{"compound": "Cs2SnP2(110) slab", "space_group": "Ibam", "method": "r²SCAN+rVV10", "surface formation energy [J m⁻²]": 0.3}